Formula & Space group & Functional & Unit cell volume (hexagonal axes) [Å³] & Number of atoms in the cell & Volume per atom [Å³] \\
\hline
Sc2TeS & R3m & r²SCAN & 254.5 & 12 & 21.20 \\